compound & space group & functional & result \\
\hline
RbKCd3O4 & Cm & r2SCAN shifted to the HSE06 gap & refractive index n (λ → ∞) 2.00; optical permittivity ε$_{opt}$ 3.98; index of refraction n for 589 nm light 2.25; Δn(λ → ∞) 0.075; 589 nm birefringence 0.105; E$_{onset}$ (direct absorption, α = 1/μm) 1.78 eV \\
Hf$_3$Ni$_3$Ge$_2$Si & No. 189 & PBEsol & V/N 15 Å³ per atom \\